NaNpO₂(OH)₂ (P2₁2₁2₁, #19); r²SCAN+U; energy above hull 0.0 meV/atom; density 6.02 g/cm³
Br₃Cl (P1̄, #2); r²SCAN+rVV10; energy above hull 20 meV/atom; cohesive energy 1.49 eV/atom; density 3.58 g/cm³
FrP (P2₁2₁2₁, #19); r²SCAN+rVV10; energy above hull 18 meV/atom; density 5.81 g/cm³; formation energy with spin-orbit coupling -0.504 eV/atom
2H-tantalum diselenide; r²SCAN+rVV10; energy above hull 0.0 meV/atom; density 8.35 g/cm³; formation energy with spin-orbit coupling -0.940 eV/atom; vs expt.: density = 8.66 g/cm³ (2H)
Pb₂CuUS₅ (Cmc2₁, #36); DFT-r2SCAN; energy above hull 0.0 meV/atom; cohesive energy 4.29 eV/atom; density 6.76 g/cm³; formation energy with spin-orbit coupling -0.941 eV/atom
Na₂SiO₂(OH)₂·4H₂O (P1̄, #2); r²SCAN+rVV10; energy above hull 3 meV/atom; cohesive energy 4.05 eV/atom; density 1.82 g/cm³; vs expt.: density = 1.749 g/cm³
K₃AsSe₄ (Pnma, #62); r²SCAN+rVV10; energy above hull 0.0 meV/atom; cohesive energy 3.05 eV/atom; density 3.39 g/cm³
YAl₂CmO₆ (Imm2, #44); DFT-r2SCAN; energy above hull 19 meV/atom; cohesive energy 6.75 eV/atom; density 7.79 g/cm³; net moment 7 μB per formula unit; formation energy with spin-orbit coupling -3.529 eV/atom
InSnF4 (P-1); DFT-r2SCAN; energy above hull 139 meV/atom; cohesive energy 3.86 eV/atom; density 4.67 g/cm³; formation energy with spin-orbit coupling -2.324 eV/atom
AcMg₂NbN₄ (Pmn2₁, #31); DFT-r2SCAN; energy above hull 2 meV/atom; cohesive energy 5.32 eV/atom; density 5.71 g/cm³; formation energy with spin-orbit coupling -1.252 eV/atom
Tl4HgCl4 (I4/m); r²SCAN+rVV10; energy above hull 116 meV/atom; cohesive energy 2.68 eV/atom; density 6.18 g/cm³; formation energy with spin-orbit coupling -0.882 eV/atom
zinc selenide (P6₃mc, #186); DFT-r2SCAN; energy above hull 0.0 meV/atom; cohesive energy 2.85 eV/atom; density 5.27 g/cm³; vs expt.: ZnSe (F-43m): cohesive energy = 124.5 kcal/mol, or 2.699 eV per atom, density = 5.27 g/cm³ (Irtran 4)
rhombohedral tungsten disulfide; r²SCAN+rVV10; energy above hull 0.0 meV/atom; cohesive energy 5.77 eV/atom; density 7.58 g/cm³; formation energy with spin-orbit coupling -0.891 eV/atom; vs expt.: density = 7.73 g/cm³ (3R); WS2 (P63/mmc): cohesive energy = 5.78 eV per atom, formation enthalpy = -62 kcal/mol (298 K)
LiMnF4 (P21/c); r²SCAN+U; energy above hull 0.0 meV/atom; density 3.50 g/cm³
RbZn₄Sb₃O₁₂ (R3, #146); DFT-r2SCAN; energy above hull 0.0 meV/atom; cohesive energy 4.09 eV/atom; density 5.94 g/cm³; formation energy with spin-orbit coupling -1.667 eV/atom
delafossite AgRhO₂ (R3̄m, #166); DFT-r2SCAN; energy above hull 0.0 meV/atom; cohesive energy 4.22 eV/atom; density 7.91 g/cm³
Ca₆RuO₈ (Fm3̄m, #225); DFT-r2SCAN; energy above hull 10 meV/atom; cohesive energy 5.60 eV/atom; density 3.72 g/cm³
Ni(VO)₂(PO₄)₂ (P2₁/c, #14); r²SCAN+U; energy above hull 0.0 meV/atom; density 3.75 g/cm³
Na2AgSbCl6 (R3); r²SCAN+rVV10; energy above hull 30 meV/atom; cohesive energy 3.01 eV/atom; density 3.22 g/cm³; formation energy with spin-orbit coupling -1.398 eV/atom
MgCoSi₂O₆ (C2/c, #15); r²SCAN+U; energy above hull 25 meV/atom; density 3.58 g/cm³
C24H26N2O2Si2 (P-1); r²SCAN+rVV10; energy above hull 318 meV/atom; cohesive energy 4.89 eV/atom; density 1.25 g/cm³
LiCd₂InSe₄ (Cm, #8); r²SCAN+rVV10; energy above hull 17 meV/atom; cohesive energy 3.08 eV/atom; density 5.07 g/cm³
Nd[B(OH)4](SO4)·2H2O (P21/m); r²SCAN+rVV10 (remark: 4f levels left out); energy above hull 4 meV/atom; density 3.02 g/cm³
Rb₂Cu₂USe₄ (C2/m, #12); r²SCAN+rVV10; energy above hull 0.0 meV/atom; cohesive energy 4.14 eV/atom; density 6.08 g/cm³; formation energy with spin-orbit coupling -1.168 eV/atom
Tl₂HgSiF₆ (C2/m, #12); DFT-r2SCAN; energy above hull 35 meV/atom; cohesive energy 4.01 eV/atom; density 6.90 g/cm³; formation energy with spin-orbit coupling -2.502 eV/atom
Na₈Ti₅O₁₄ (P1̄, #2); DFT-r2SCAN; energy above hull 0.0 meV/atom; cohesive energy 5.41 eV/atom; density 3.42 g/cm³
SmBiO₃ (C2/m, #12); DFT-r2SCAN (remark: 4f levels left out); energy above hull 0.0 meV/atom; density 8.76 g/cm³; formation energy with spin-orbit coupling -2.435 eV/atom
Cs₅RbZnFeO₅ (Cm, #8); r²SCAN+U; energy above hull 18 meV/atom; density 4.80 g/cm³
KLiSiP₂ (C2/m, #12); DFT-r2SCAN; energy above hull 51 meV/atom; cohesive energy 3.34 eV/atom; density 2.04 g/cm³
ScB12H12 (C2/c); DFT-r2SCAN; energy above hull 0.0 meV/atom; cohesive energy 4.53 eV/atom; density 1.31 g/cm³
KCe(SO₄)₂ (P1̄, #2); r²SCAN+U; energy above hull 0.0 meV/atom; density 3.84 g/cm³
Cs₅As₂Cl₂ (Cmce, #64); r²SCAN+rVV10; energy above hull 16 meV/atom; cohesive energy 2.76 eV/atom; density 4.07 g/cm³